compound, space group, case, method, remark, "single-grain lattice thermal conductivity κ_l (a axis, 100 nm grain) [W/(m K)]", grain-interior phonon thermal conductivity parallel to b at 100 nm grain size [W/(m K)], c-axis κ_ph within one 100 nm crystallite [W/(m K)]
NiFeS4, P21/c, at 300 K, DFT (r2SCAN), -, 11, 11, 11
K2YbMgBi2, P-4m2, at 600 K, r2SCAN+rVV10, -, 0.71, 0.71, 0.33
Sr₃P₃N₇, "P2/c, No. 13", 300 K, DFT (r2SCAN), -, 3.5, 1.8, 4.8
scandium niobate (ScNbO₄), "C2/m, No. 12", 600 K, DFT (r2SCAN), -, 3.0, 5.6, 2.9
PtInF6, P-1, at 300 K, DFT (r2SCAN), -, 3.1, 4.4, 5.6
lithium cobalt fluoride LiCoF₄, "P2₁/c, No. 14", 300 K, r2SCAN+U, -, 2.4, 3.2, 4.1
BaGaGeH, P3m1, at 300 K, DFT (r2SCAN), -, 5.7, 5.7, 3.8
low-temperature 4H-strontium manganite, -, 600 K, r2SCAN+U, -, 1.8, 1.9, 2.2
ZnSrSbF, "P4/nmm, No. 129", 300 K, DFT (r2SCAN), "These force constants put the top of the spectrum at 290 cm⁻¹, where frozen waves give 316, so the fit is doubtful", 2.4, 2.4, 0.92
francium silver zirconium selenide Fr₂Ag₂ZrSe₄, "C222, No. 21", 300 K, r2SCAN+rVV10, -, 0.62, 0.41, 0.66
SnZnGe₂O₆, "C2/c, No. 15", 300 K, DFT (r2SCAN), -, 1.1, 0.70, 1.7
delafossite-type CuNdO₂, -, 300 K, DFT (r2SCAN), -, 4.3, 4.3, 4.5
MgAl2TeSe3, P1, at 300 K, r2SCAN+rVV10, -, 3.4, 3.6, 4.4
uranium molybdenum oxide UMoO₅, "Pcca, No. 54", 300 K, r2SCAN+U, -, 4.4, 7.4, 3.2
Hf₂N₂S, "Immm, No. 71", 300 K, DFT (r2SCAN), -, 12, 11, 3.6
europium titanium oxide Eu₂TiO₅, "Pnma, No. 62", 600 K, DFT (r2SCAN), -, 1.8, 3.6, 1.7
Be2SnGeP4, I-4, at 300 K, DFT (r2SCAN), -, 11, 11, 9.2
lanthanum aluminate (LaAlO₃), "Cmcm, No. 63", 300 K, DFT (r2SCAN), -, 2.2, 2.5, 3.2
orthorhombic gadolinium indate, -, 300 K, DFT (r2SCAN), -, 1.6, 1.6, 1.5
aluminum rhodium fluoride AlRhF₆, "R3̄, No. 148", 300 K, DFT (r2SCAN), -, 11, 11, 15
strontium disulfide (SrS₂), "I4/mcm, No. 140", 300 K, DFT (r2SCAN), -, 3.4, 3.4, 3.0
MnSc2CrO6, P21/c, at 300 K, r2SCAN+U, -, 5.5, 6.4, 4.2
BiSiTe3, P-31m, at 600 K, r2SCAN+rVV10, -, 1.1, 1.1, 0.34
VP₂O₇, "P2₁, No. 4", 300 K, r2SCAN+U, -, 3.6, 2.2, 2.7
double perovskite strontium copper tellurate, -, 300 K, DFT (r2SCAN), -, 2.4, 2.4, 1.9
ordered Mg₀.₅Zn₀.₅S, "Pmc2₁, No. 26", 300 K, DFT (r2SCAN), -, 8.6, 5.3, 6.2
barium manganese zirconium oxide Ba₄Mn₃ZrO₁₂, "R3̄m, No. 166", 300 K, r2SCAN+U, -, 3.6, 3.6, 4.3
AlZnSbTe, "R3m, No. 160", 300 K, r2SCAN+rVV10, -, 7.9, 7.9, 5.8
yttrium chromium titanium oxide YCrTiO₅, "Pbam, No. 55", 600 K, r2SCAN+U, -, 2.0, 3.3, 2.6
thorium nitride chloride (ThNCl), "P4/nmm, No. 129", 300 K, DFT (r2SCAN), -, 8.6, 8.6, 1.2
Bi₂W₃O₁₆Te₂, "C2/c, No. 15", 300 K, DFT (r2SCAN), -, 1.1, 1.2, 1.1
cobalt titanium fluoride CoTiF₆, "R3̄, No. 148", 600 K, r2SCAN+U, -, 2.0, 2.0, 2.5